DFT (r2SCAN) run on orthorhombic Sn₆In₂Ba (Immm, No. 71) finished: spectral reflectance R(λ) at 450 nm = 65 %, spectral reflectance R(λ) at 550 nm = 66 %, spectral reflectance R(λ) at 633 nm = 64 %, spectral reflectance R(λ) at 650 nm = 64 %
r2SCAN+rVV10 run on rhombohedral MgY₃Sr₃Se₈ (R3̄m, No. 166) finished: spectral reflectance R(λ) at 450 nm = 19 %, spectral reflectance R(λ) at 550 nm = 16 %, spectral reflectance R(λ) at 633 nm = 14 %, spectral reflectance R(λ) at 650 nm = 13 %
DFT (r2SCAN) run on hexagonal IrMgSc (P6̄2m, No. 189) finished: spectral reflectance R(λ) at 450 nm = 54 %, spectral reflectance R(λ) at 550 nm = 54 %, spectral reflectance R(λ) at 633 nm = 58 %, spectral reflectance R(λ) at 650 nm = 57 %
DFT (r2SCAN) run on monoclinic Sc₆Ge₂BiTe₃ (C2/m, No. 12) finished: spectral reflectance R(λ) at 450 nm = 40 %, spectral reflectance R(λ) at 550 nm = 39 %, spectral reflectance R(λ) at 633 nm = 43 %, spectral reflectance R(λ) at 650 nm = 44 %